According to r2SCAN with spin-orbit coupling, Ag3TeI [R3] has a proportion of conduction band edge spin polarization along one axis, r2SCAN meta-GGA of 50 %, a CB-edge spin splitting Δc from r2SCAN of 53 meV, a valence-band-edge spin splitting calculated with r²SCAN of 235 meV, a Rashba parameter at the conduction band minimum (r2SCAN) of 0.67 eV Å and a r2SCAN VBM valley splitting of 0.000 meV.